Calculated properties

CuInSSe [I212121] was studied in HSE06, where its conventional cell volume (16 atoms) equals 370.3 Å³ and its volume per atom equals 23.15 Å³.
Within bond-order (force field), Cd₄Te₃Se [P6₃mc] is found to have a conventional cell volume of 517.3 Å³ and a number of formula units Z of 2.
the tin silicide SnSi₅ [P3m1] was studied in PBE, where its conventional cell volume (6 atoms) equals 136.3 Å³.
Within PW91, Cd₂SSe [R3m] is found to have a conventional cell volume (hexagonal axes, 12 atoms) of 334.9 Å³ and a volume per atom of 27.91 Å³.
hcp Al [P63/mmc] was studied in SCAN, where its conventional cell volume (2 atoms) equals 32.70 Å³.
Within PBEsol, the Pd-Ni-Sn compound PdNiSn₄ [R3̄m] is found to have a conventional cell volume (hexagonal axes) of 379.5 Å³ and a number of formula units Z of 3.
Within r²SCAN, L10 NiPd [P4/mmm] is found to have a conventional cell volume of 25.82 Å³ and a number of atoms in the cell of 2.
LaCuTeS [R-3m] was studied in r2SCAN+rVV10, where its conventional cell volume (hexagonal axes) equals 614.2 Å³ and its number of formula units Z equals 6.
Within rev-vdW-DF2, Pd2Sn3 [P63/mmc] is found to have a conventional cell volume of 228.2 Å³, a number of atoms in the cell of 10 and a volume per atom of 22.82 Å³.
Ba₁₀GdY₄Cu₁₅O₃₅ [Pmmm] was studied in r²SCAN, where its conventional cell volume equals 861.2 Å³, its number of atoms in the cell equals 65 and its volume per atom equals 13.25 Å³.
NaNCO [R3m] was studied in PBEsol, where its conventional cell volume (hexagonal axes) equals 170.2 Å³ and its number of formula units Z equals 3.
HfCu2 [P6/mmm] was studied in r²SCAN, where its conventional cell volume equals 44.37 Å³ and its number of formula units Z equals 1.